* Zr3HfC4 in Pm-3m: SevenNet-0 (machine-learned potential) cell volume (8 atoms) 104.2 Å³
* Zr4Se7S in Cm: r²SCAN+rVV10 unit cell volume 616.3 Å³, number of atoms in the cell 24
* HgCa2Ge in I4/mmm: r²SCAN unit cell volume (8 atoms) 202.1 Å³
* CsGeCl3 (cesium trichlorogermanate) in R3m: PET-OMAD-S (machine-learned potential) conventional cell volume (hexagonal axes, 15 atoms) 447.1 Å³